{"formula": "Mn1 Ni4 Pt4", "sg": "I4/mmm", "xc": "DFT-r2SCAN", "quadrupole coupling size (Ni) [MHz]": 8.96, "highest NQR line (Ni) [MHz]": 4.80}